Simulation summary

HSE06 gives FeAlF6 in R-3 a size of the largest magnetic moment inside any iron atomic sphere of 4.16 μ_B.
r²SCAN gives RbKAgP in P21/m (remark: doubtful: two programs disagree under PBEsol) a directional harmonic mean hole mass ⟨1/mh*⟩⁻¹ of 2.756 mₑ.
PET-OMat-S (machine-learned potential) predicts that V4WRu in Cmmm has a frequency of the lowest Γ-point optical mode (negative values denote imaginary frequencies) of 167.8 cm^-1.
r2SCAN+U+rVV10 predicts that KLi2TiCl6 in No. 2 has a mean Bader basin volume V_Bader of K of 21.5 Å³, a mean Bader basin volume V_Bader of Li of 3.6 Å³, a mean Bader basin volume V_Bader of Ti of 9.4 Å³ and a mean Bader basin volume V_Bader of Cl of 31.0 Å³.